First-principles data

DFT (r2SCAN) run on Ti3Ga4 (I4/mmm) finished: convex hull distance ΔE_hull = 51 meV per atom, cohesive energy E_c = 4.09 eV/atom, density of states at the Fermi level = 0.70 per eV per atom, γ_band = 11.48 mJ/(mol K²), calculated density = 6.27 g/cm^3
DFT (r2SCAN) run on tetragonal Fe7Ge (I4/mmm, no. 139) finished: convex hull distance ΔE_hull = 66 meV per atom, cohesive energy E_c = 4.55 eV/atom, density of states at the Fermi level = 0.50 per eV per atom, γ_band = 9.36 mJ/(mol K²), calculated density = 7.93 g/cm^3
DFT (r2SCAN) run on Zr4PdZn (I422) finished: convex hull distance ΔE_hull = 25 meV per atom, cohesive energy E_c = 5.06 eV/atom, density of states at the Fermi level = 0.97 per eV per atom, γ_band = 13.68 mJ/(mol K²), calculated density = 7.40 g/cm^3
DFT (r2SCAN) run on tetragonal ScVGe (I4/mmm, no. 139) finished: convex hull distance ΔE_hull = 0.0 meV per atom, cohesive energy E_c = 4.90 eV/atom, density of states at the Fermi level = 0.46 per eV per atom, γ_band = 3.21 mJ/(mol K²), calculated density = 5.26 g/cm^3